First-principles data

1. amorphous O0.6Al0.4, interstitial N, avg. over sites: HSE06 (remark: this method missed its lab check; a learned potential made the glass; often inside a band) vertical charge transition level above the VBM, charge -2 to -3 5.33 eV, energy separation from the vertical -2 → -3 level up to the conduction band edge 0.13 eV
2. amorphous Si–N (42.9 at.% Si and 57.1 at.% N), interstitial Ti, avg. over sites: HSE06 (remark: this method missed its lab check in oxides; a learned potential made the glass; only 2 of 6 sites gave a value) vertical charge transition level above the VBM, charge +2 to +1 3.10 eV, energy separation from the vertical +2 → +1 level up to the conduction band edge 1.07 eV
3. amorphous Nb2O5, electrons trapped by the film itself, mean over sites: HSE06 (remark: this method missed its lab check; a learned potential made the glass) vertical charge transition level above the VBM, charge -1 to 0 3.05 eV, energy separation from the vertical -1 → 0 level up to the conduction band edge 1.26 eV, vertical charge transition level above the VBM, charge -2 to -1 2.85 eV, energy separation from the vertical -2 → -1 level up to the conduction band edge 1.46 eV
4. amorphous Si0.4N0.4O0.2, Bi-for-Si substitution, avg. over sites: HSE06 (remark: this method missed its lab check in oxides; a learned potential made the glass; often inside a band) vertical charge transition level above the VBM, charge -1 to -2 5.42 eV, energy separation from the vertical -1 → -2 level up to the conduction band edge -0.71 eV
5. amorphous O0.6La0.4, As-for-La substitution, avg. over sites: HSE06 (remark: this method missed its lab check; a learned potential made the glass) vertical charge transition level above the VBM, charge +1 to +2 0.70 eV, energy separation from the vertical +1 → +2 level up to the conduction band edge 4.04 eV, vertical charge transition level above the VBM, charge +1 to 0 3.55 eV, energy separation from the vertical +1 → 0 level up to the conduction band edge 1.19 eV, vertical charge transition level above the VBM, charge -1 to 0 1.38 eV, energy separation from the vertical -1 → 0 level up to the conduction band edge 3.36 eV